Calculated properties

orthorhombic SrNiGe$_{2}$ (Cmcm, orthorhombic) was studied in r2SCAN, where its formation energy relative to the convex hull equals 0.0 meV per atom, its atomisation energy per atom equals 4.10 eV/atom, its electronic density of states at the Fermi level N(E$_{F}$) equals 0.51 per eV per atom, its band-structure Sommerfeld coefficient γ$_{band}$ equals 4.80 mJ/(mol K²) and its density equals 6.13 g cm⁻³. Within r2SCAN, tetragonal HfPd$_{4}$Zn$_{2}$Sn (P4/mmm, tetragonal) is found to have a formation energy relative to the convex hull of 122 meV per atom, an atomisation energy per atom of 4.18 eV/atom, an electronic density of states at the Fermi level N(E$_{F}$) of 0.46 per eV per atom, a band-structure Sommerfeld coefficient γ$_{band}$ of 8.64 mJ/(mol K²), a density of 11.07 g cm⁻³ and a formation energy per atom including spin-orbit coupling of -0.556 eV/atom. rhombohedral Rb$_{4}$CaPu$_{3}$O$_{8}$ (R$\bar{3}$m, rhombohedral) was studied in r²SCAN+U, where its formation energy relative to the convex hull equals 0.0 meV per atom, its electronic density of states at the Fermi level N(E$_{F}$) equals 0.28 per eV per atom, its band-structure Sommerfeld coefficient γ$_{band}$ equals 10.4 mJ/(mol K²), its density equals 7.14 g cm⁻³ and its density of states at the Fermi level with spin-orbit coupling equals 0.38 per eV per atom. orthorhombic PdAu (Pmma, orthorhombic) was studied in r2SCAN, where its lowest zone-center optical phonon frequency (negative if imaginary) equals 45.74 cm-1, its average linear CTE at 300 K equals 13.28 ppm/°C, its mode-averaged Grüneisen parameter at T = 300 K equals 2.658, its heat capacity C$_{p}$ at 300 K equals 50.94 J/(mol K) and its S_298.15 equals 84.72 J/(mol K). Zr$_{2}$GeC MAX phase (P6$_{3}$/mmc, hexagonal) was studied in r2SCAN, where its formation energy relative to the convex hull equals 43 meV per atom, its atomisation energy per atom equals 6.62 eV/atom, its electronic density of states at the Fermi level N(E$_{F}$) equals 0.39 per eV per atom, its band-structure Sommerfeld coefficient γ$_{band}$ equals 3.68 mJ/(mol K²) and its density equals 6.70 g cm⁻³. tetragonal AgIn$_{2}$Sn (P4/mmm, tetragonal) was studied in r2SCAN, where its formation energy relative to the convex hull equals 120 meV per atom, its atomisation energy per atom equals 2.66 eV/atom, its electronic density of states at the Fermi level N(E$_{F}$) equals 0.36 per eV per atom, its band-structure Sommerfeld coefficient γ$_{band}$ equals 3.44 mJ/(mol K²), its density equals 8.03 g cm⁻³ and its formation energy per atom including spin-orbit coupling equals 0.072 eV/atom. tetragonal MgMn(SeO$_{4}$)$_{2}$ (I$\bar{4}$m2, tetragonal) was studied in r²SCAN+U, where its phonon contribution to the entropy (T = 50 K) equals 18 J/(mol K), its phonon contribution to the entropy (T = 100 K) equals 67 J/(mol K), its phonon contribution to the entropy (T = 200 K) equals 168 J/(mol K), its phonon contribution to the entropy (T = 298 K) equals 250 J/(mol K), its phonon contribution to the entropy (T = 600 K) equals 424 J/(mol K) and its phonon contribution to the entropy (T = 1000 K) equals 566 J/(mol K). orthorhombic Zr$_{3}$Rh (Cmcm, orthorhombic) was studied in r2SCAN, where its formation energy relative to the convex hull equals 0.0 meV per atom, its atomisation energy per atom equals 6.07 eV/atom, its electronic density of states at the Fermi level N(E$_{F}$) equals 0.98 per eV per atom, its band-structure Sommerfeld coefficient γ$_{band}$ equals 9.20 mJ/(mol K²) and its density equals 7.49 g cm⁻³. Measurements on Zr3Rh (amorphous) find a density of 7.53 g/cm³ (melt-spun metallic glass, nominal composition). Measurements on Zr3Rh (amorphous) find a Sommerfeld coefficient of 6.5 ×10⁻⁴ k_B/K per atom (metallic glass, specific heat). Within PET-OMAD-S (machine-learned potential), trigonal HgBiP (P3m1, trigonal) is found to have a lowest zone-center optical phonon frequency (negative if imaginary) of 67.15 cm-1, an average linear CTE at 300 K of 27.23 ppm/°C, a mode-averaged Grüneisen parameter at T = 300 K of 1.863, a heat capacity C$_{p}$ at 300 K of 75.90 J/(mol K) and a S_298.15 of 143.22 J/(mol K). Within r2SCAN, tetragonal Ba$_{5}$Sr$_{2}$Ta$_{3}$O$_{15}$ (I4, tetragonal) is found to have a formation energy relative to the convex hull of 25 meV per atom, an atomisation energy per atom of 6.38 eV/atom, an electronic density of states at the Fermi level N(E$_{F}$) of 0.36 per eV per atom, a band-structure Sommerfeld coefficient γ$_{band}$ of 21.5 mJ/(mol K²), a density of 7.00 g cm⁻³ and a formation energy per atom including spin-orbit coupling of -3.166 eV/atom. orthorhombic NiGe$_{2}$P$_{3}$ (Imm2, orthorhombic) was studied in r2SCAN, where its formation energy relative to the convex hull equals 31 meV per atom, its atomisation energy per atom equals 3.96 eV/atom, its electronic density of states at the Fermi level N(E$_{F}$) equals 0.25 per eV per atom, its band-structure Sommerfeld coefficient γ$_{band}$ equals 3.54 mJ/(mol K²) and its density equals 4.47 g cm⁻³. Within PBEsol+DMFT, hexagonal Co$_{9}$Ni$_{2}$Ir (P$\bar{6}$2m, hexagonal) is found to have a Sommerfeld coefficient γ of 180.8 mJ/(mol K²). Within r²SCAN+DMFT at 600 K with a fixed double counting, tetragonal NbV$_{4}$CrAu$_{2}$ (P$\bar{4}$m2, tetragonal) (double counting: fixed, bands: r2scan, kelvin: 600) is found to have a percentage of magnetic-ion-derived states at the poorer edge of the DMFT gap E$_{g}$, reported as 0 if E$_{g}$ is zero or set by a wide band of 0.00 % and an electronic heat capacity coefficient by DMFT of 58.4 mJ/(mol K²). Na3Fe(PO4)2 (C2/c) was studied in r²SCAN+U, where its heat capacity C$_{v}$ at 50 K equals 38 J/(mol K), its heat capacity C$_{v}$ at 100 K equals 112 J/(mol K), its heat capacity C$_{v}$ at 200 K equals 199 J/(mol K), its heat capacity C$_{v}$ at 298 K equals 246 J/(mol K), its heat capacity C$_{v}$ at 600 K equals 309 J/(mol K) and its heat capacity C$_{v}$ at 1000 K equals 333 J/(mol K). hexagonal LaPd$_{3}$Au$_{2}$ (P6/mmm, hexagonal) was studied in r2SCAN, where its formation energy relative to the convex hull equals 14 meV per atom, its atomisation energy per atom equals 4.50 eV/atom, its electronic density of states at the Fermi level N(E$_{F}$) equals 0.38 per eV per atom, its band-structure Sommerfeld coefficient γ$_{band}$ equals 5.34 mJ/(mol K²), its density equals 12.11 g cm⁻³ and its formation energy per atom including spin-orbit coupling equals -0.663 eV/atom. Zr5TaZn4 (P4/mmm) was studied in r2SCAN, where its formation energy relative to the convex hull equals 40 meV per atom, its atomisation energy per atom equals 4.45 eV/atom, its electronic density of states at the Fermi level N(E$_{F}$) equals 0.57 per eV per atom, its band-structure Sommerfeld coefficient γ$_{band}$ equals 13.4 mJ/(mol K²), its density equals 7.90 g cm⁻³ and its formation energy per atom including spin-orbit coupling equals -0.220 eV/atom. Within PBEsol+DMFT, AuVTe2 (R-3m) (at 15 GPa) is found to have a Sommerfeld coefficient γ of 5.128 mJ/(mol K²). Within r2SCAN, monoclinic Pd$_{8}$GeP$_{2}$ (C2/m, monoclinic) is found to have a formation energy relative to the convex hull of 41 meV per atom, an atomisation energy per atom of 4.42 eV/atom, an electronic density of states at the Fermi level N(E$_{F}$) of 0.37 per eV per atom, a band-structure Sommerfeld coefficient γ$_{band}$ of 9.5 mJ/(mol K²) and a density of 10.17 g cm⁻³. Within r²SCAN, harmonic, at constant volume, orthorhombic Na$_{2}$ZnBr$_{4}$ (Pnma, orthorhombic) is found to have a lattice specific heat at 298 K in the harmonic approximation (r2SCAN) of 169.4 J/(mol K). Within r²SCAN+rVV10, melt-quenched amorphous Si$_{0.693}$C$_{0.307}$:H (25 at.% H, ρ = 2.187 g/cm³) (remark: a learned potential made the glass) is found to have a vibrational entropy at 300 K of 1.47 k_B per atom and a zero-point energy of 120 meV per atom. Within PBEsol+DMFT, tetragonal Nb$_{2}$S (P4/nmm, tetragonal) (+3% uniaxial strain along [110], other dimensions held) is found to have a Sommerfeld coefficient γ of 5.769 mJ/(mol K²). Within r2SCAN, hexagonal Sc$_{3}$CrGa$_{3}$Ge$_{2}$ (P$\bar{6}$2m, hexagonal) is found to have a formation energy relative to the convex hull of 37 meV per atom, an atomisation energy per atom of 4.14 eV/atom, an electronic density of states at the Fermi level N(E$_{F}$) of 0.29 per eV per atom, a band-structure Sommerfeld coefficient γ$_{band}$ of 6.21 mJ/(mol K²) and a density of 5.71 g cm⁻³. FrNp2F8 (C2/m) was studied in r²SCAN+U, where its formation energy relative to the convex hull equals 16 meV per atom, its electronic density of states at the Fermi level N(E$_{F}$) equals 0.75 per eV per atom, its band-structure Sommerfeld coefficient γ$_{band}$ equals 19.4 mJ/(mol K²), its density equals 7.55 g cm⁻³ and its density of states at the Fermi level with spin-orbit coupling equals 0.80 per eV per atom. Within r2SCAN, doubly substituted Ni$_{3}$Sn$_{4}$ (Ni → Pd at 2 of 9 Ni sites, Sn → Sb at 2 of 12 Sn sites) is found to have a relative volume of formation of -12.2 %, an enthalpy of formation of -0.284 eV/atom and a decomposition energy (compound minus competing phases) of 0.020 eV/atom.